Computed values

crystal & case & functional & uniaxial stress σ (positive in tension) [GPa] \\
\hline
L12 Au3Cu & -3% uniaxial strain parallel to [111] & r²SCAN & -2.980 \\